DFT results

Within r2SCAN with spin–orbit coupling, Na3As-type Li3P (remark: The undoped crystal's own electrons and holes change the coefficient by 10 μV/K or more up to 10¹⁸ per cm³ at 900 K, and the second set's often at heavier doping and lower temperature too. Those values hang on the gap, and on giving electrons and holes the same relaxation time. r2SCAN usually makes a gap too narrow. HSE06 gives these bands a gap of 1.28 eV) is found to have a undoped conductivity over relaxation time (600 K) of 0.00019 ×10¹⁸ per Ω m s and a undoped conductivity over relaxation time (900 K) of 0.012 ×10¹⁸ per Ω m s.